Computed values

At the r²SCAN level, Ti4Ru5In (P4/mmm) shows a reflectance (450 nm) of 62 %, a reflectance (550 nm) of 58 %, a reflectance (633 nm) of 58 % and a reflectance (650 nm) of 58 %.

At the r²SCAN level, RhBa (Cmcm, #63) shows a reflectance (450 nm) of 50 %, a reflectance (550 nm) of 49 %, a reflectance (633 nm) of 48 % and a reflectance (650 nm) of 48 %.

At the r²SCAN level, Zr6IrGe2 (P-62m) shows a reflectance (450 nm) of 50 %, a reflectance (550 nm) of 53 %, a reflectance (633 nm) of 53 % and a reflectance (650 nm) of 54 %.

At the r2SCAN+rVV10 level, HgAsP (P-1, #2) shows a reflectance (450 nm) of 48 %, a reflectance (550 nm) of 42 %, a reflectance (633 nm) of 40 % and a reflectance (650 nm) of 39 %.

At the r²SCAN level, Pd4YP2 (Cmmm, #65) shows a reflectance (450 nm) of 46 %, a reflectance (550 nm) of 52 %, a reflectance (633 nm) of 56 % and a reflectance (650 nm) of 56 %.

At the r²SCAN level, C15 Laves phase Pd2Ba (Fd-3m, #227) shows a reflectance (450 nm) of 45 %, a reflectance (550 nm) of 50 %, a reflectance (633 nm) of 54 % and a reflectance (650 nm) of 55 %.

At the r2SCAN+rVV10 level, Y2LaTe4 (Cmcm, #63) shows a reflectance (450 nm) of 36 %, a reflectance (550 nm) of 26 %, a reflectance (633 nm) of 21 % and a reflectance (650 nm) of 21 %.

At the r²SCAN level, La2PdZn4Ge3 (P-4m2) shows a reflectance (450 nm) of 53 %, a reflectance (550 nm) of 55 %, a reflectance (633 nm) of 55 % and a reflectance (650 nm) of 54 %.